Calculated properties

crystal, symmetry, case, method, remark, 0–0 transition energy for hole capture starting from charge state 0 [eV], "dFC (hole capture, initial charge state 0) [eV]", average vibrational quantum for hole capture by a center of charge 0 [meV], "HR factor S, lower limit (h⁺ capture, charge state 0)", classical barrier for nonradiative hole capture in charge state 0 [eV], emission peak energy for radiative hole capture in charge state 0 [eV]
Rb2Cu2TiS4, P42/mcm, F on S's site, r²SCAN with HSE06 band edges, further charges may be stable, 1.57, 0.36, 36, 10.0, 1.01, 1.21